* Sc4Sb2PSe (P4/mmm): PET-OMAD-S (machine-learned potential) heat of formation -1.26 eV atom⁻¹
* TlCd2InO2(OH)4F2 (P1): HSE06+D3 heat of formation -1.37 eV atom⁻¹
* La3Y2Rh2 (C2/m): DFT-r2SCAN bulk resistivity times mean free path along the axis where the product is largest 29.8 ×10⁻¹⁶ Ω m²
* NaBaSF (P4/nmm): DFT-r2SCAN minimum optical phonon frequency ω_min at the Γ point (imaginary modes negative) 71.55 cm-1, direction-averaged optical dielectric constant 3.445, mean long-wavelength refractive index 1.856, birefringence Δn (n_e − n_o) -0.065